RhNiSrBa [R3m]; r2SCAN+rVV10; magnetic moment at the Ba site 0.03 μB; magnetic moment at the Ni site 0.09 μB; magnetic moment at the Rh site 0.06 μB
Zn2PtRh [Fm-3m]; r²SCAN; ε2^inter(3 eV) 13; ε2^inter(5 eV) 4.6
SrCaSn2Br8 [P2/m]; r2SCAN+rVV10; energy above the convex hull 51 meV atom⁻¹; cohesion energy 3.46 eV per atom; density 4.02 g/cm³; E_form (SOC) -1.537 eV per atom
Ti5S8 [C2/m]; r²SCAN; elongation of the Wulff shape 1.3; flatness of the equilibrium crystal shape 1.1; Wulff area fraction of the main facet family 70 %; ⟨γ⟩_Wulff 0.457 J/m²; formation energy of a 5-nanometer particle -1.531 eV per atom; sphericity (Wulff construction) 0.83
NbAuF6 [Fm-3m]; GGA-PBEsol (remark: doubtful: two programs disagree under PBEsol); lowest optical phonon frequency at Γ (imaginary shown as negative) -40.95 cm⁻¹
epsilon-Bi2O3, Vac_Bi, in the growth limit that most favours this defect; r2SCAN with HSE06 band edges; E_f(q = +3, EF = E_VBM) 1.81 eV; E_f(q = +2, EF = E_VBM) 2.13 eV; E_f(q = +1, EF = E_VBM) 2.83 eV; E_f(q = 0, EF = E_VBM) 3.92 eV; E_f(q = -3, EF = E_VBM) 7.70 eV
Na3SiSe4 [P2_1/c], As_Se, reduced coordinates (0.48, 0.15, 0.22), position 4e; r2SCAN+rVV10 with HSE06 band edges; zero-phonon line energy E_ZPL for capture of a hole by the defect with charge -1 1.54 eV; Franck-Condon shift dFC for capture of a hole by a center of charge -1 0.50 eV; mean phonon energy of the q → q + 1 hole-capture transition with q = -1 31 meV; Huang–Rhys factor S (lower bound, hole capture, q = -1) 16.4; classical energy barrier for hole capture by multiphonon emission at charge -1 0.53 eV; vertical emission energy for radiative hole capture by the -1 state 1.03 eV
CsCaCO3F [P-62m], positive charge carriers (holes); HSE06+SOC (remark: The holes are so heavy that they may hop rather than move in bands, which the calculation assumes); Seebeck coefficient at 900 K and a carrier concentration of 1e+18 cm⁻³ 737 μV K⁻¹; Seebeck coefficient at 900 K and a carrier concentration of 1e+19 cm⁻³ 539 μV K⁻¹; Seebeck coefficient at 900 K and a carrier concentration of 1e+20 cm⁻³ 339 μV K⁻¹; Seebeck coefficient at 900 K and a carrier concentration of 1e+21 cm⁻³ 129 μV K⁻¹
Mo4Ti [R-3m]; HSE; lowest optical phonon frequency at Γ (imaginary shown as negative) 212.0 cm⁻¹
Cs2SrRuO6 [Fm-3m]; GGA-PBEsol; electron band mass 0.75 mₑ
monoclinic HfO2 [P21/c], C on O's site next to F on O's site; PBE0 (remark: C_O–F_O(+7) has rearranged away from the named sites; C_O–F_O(+7) may not be converged; C_O–F_O(+5) may not be converged); (7+/5+) defect level above the top of the valence band 2.32 eV
La2NI3 [C2/m]; r2SCAN+rVV10; rms displacement u_rms of La along [100] at T = 298 K 0.114 angstrom; La rms displacement from equilibrium along b, ⟨u_b²⟩^(1/2), at 298 K 0.104 angstrom; rms thermal displacement of La atoms parallel to c at 298 K 0.108 angstrom; rms displacement u_rms of N along [100] at T = 298 K 0.119 angstrom; N rms displacement from equilibrium along b, ⟨u_b²⟩^(1/2), at 298 K 0.122 angstrom; rms thermal displacement of N atoms parallel to c at 298 K 0.112 angstrom
C15 Ir2Y (111) surface, outermost layer Ir, subsurface Y and, on the other side, outermost layer Y, subsurface 3 Ir; r²SCAN; surface energy γ̄ (mean of top and bottom surfaces) 2.19 J/m²; directionally averaged mean tensile surface stress f 3.4 N/m
Zn4HgPt5 (010) surface [Cmcm]; r²SCAN; E_surf 1.00 J/m²
GaS [P-6m2], at 600 kelvin; r2SCAN+rVV10; median phonon group velocity (heat-carrying modes, κ_max direction) 2.2 km s⁻¹; median phonon lifetime (heat-carrying modes, κ_max direction) 20 ps
RbK2Pb2F7 [C2/m]; r²SCAN; electron band mass 0.79 mₑ
In(101)–1L-phosphorene interface; r2SCAN+rVV10; rigid work of separation 0.514 J/m²; interlayer spacing at the contact 3.109 angstrom; contact work function 3.959 eV; vacuum-level shift ΔE_vac upon sheet adsorption 0.475 eV
InGa5ScN7 [R3m]; PET-MAD-S 1.6 (machine-learned potential); atomic volume 12.4 Å³ per atom
AuCuLa2 [Pmn2_1]; r²SCAN; modulus of rigidity 16.4 GPa; elastic modulus 45.4 GPa; lateral contraction ratio ν 0.38; density 8.46 g/cm³; bulk modulus of elasticity 62.4 GPa; AU 0.52
GaMnCa2S5 [Cmc2_1], at 300 kelvin; r²SCAN; median phonon group velocity (heat-carrying modes, κ_max direction) 1.9 km s⁻¹; median phonon lifetime (heat-carrying modes, κ_max direction) 3.8 ps
CaSbO2Br [P2_1/m]; r²SCAN; effective electron mass in the b direction 0.56 mₑ; me* at 3° from [10−1] 0.88 mₑ; me* at 5° from [101] 11 mₑ
In2PtPdCa [P4/nmm]; r²SCAN; unscreened free-carrier plasma energy ħω_p 4.27 eV; smallest eigenvalue of the unscreened plasma frequency tensor 3.75 eV; lowest bulk plasmon energy 10.18 eV; −ε1/ε2 at 633 nm 0.97; αs (opaque sample) 32 %; T_lum (film thickness 10 nm) 38 %
PaDy3Na3S8 [R-3m]; r2SCAN shifted to the HSE06 gap; real part of the refractive index at 589 nm with the electric field perpendicular to c 2.23; refractive index nc at 589 nm 2.11
Ca2MgO3 [P-3m1]; GGA-PBEsol; calculated Eg 3.95 eV
InPd2Pt2 [Immm]; GGA-PBEsol; lowest optical phonon frequency at Γ (imaginary shown as negative) 63.87 cm⁻¹
film of LaBi(100) on SrGd2O4(001); r2SCAN+rVV10 (remark: this method failed a lab check: work of separation); W_sep 1.08 J/m²
TiFe2O4 [C2/c]; r2SCAN+U; second-order elastic constant C44 59.7 GPa; second-order elastic constant C55 85.9 GPa; second-order elastic constant C66 77.9 GPa; second-order elastic constant C15 24.5 GPa; second-order elastic constant C25 -10.6 GPa; second-order elastic constant C35 23.2 GPa
AlIrY [Pnma]; r²SCAN; volume-normalised absorption cross-section of a small spherical particle in water over 400–700 nm 14 μm²/μm³; volume-normalised absorption cross-section of a small spherical particle in water over 700–1350 nm 5.0 μm²/μm³
Sn2Hf2Sc2N [I4/mmm]; r²SCAN; Bader volume averaged over Sc sites 12.8 Å³; Bader volume averaged over Hf sites 15.7 Å³; Bader volume averaged over Sn sites 36.8 Å³; Bader volume averaged over N sites 12.3 Å³
CaIrO3 [P6322], +1.5% biaxial strain in the (0001) plane; OFR2; D(E) averaged from about 0.2 eV below to about 0.2 eV above EF 0.561 states/eV per atom; average in-plane normal stress (+ tensile, − compressive) 2.722 GPa
β-SrCN2 [R-3m], Vac_N; HSE; (1+/0) defect level above the top of the valence band 3.79 eV; donor ionization energy (1+/0) 0.59 eV
Al2Pt2Sr [I4/mmm]; r²SCAN; N(EF) including spin-orbit coupling 0.42 per eV per atom